Within r²SCAN, the (101) facet of Cd2SnGeP4 in No. 82 (outermost layer half a layer of P, subsurface Cd, P and Sn and, on the other side, outermost layer half a layer of P, subsurface Cd) is found to have a surface energy γ̄ (mean of top and bottom surfaces) of 0.81 J m⁻², a position of filled surface states above the valence band edge of 0.20 eV, a surface LUMO depth below the bulk conduction band minimum of 0.37 eV and a mean tensile surface stress averaged over in-plane directions of 1.3 N/m.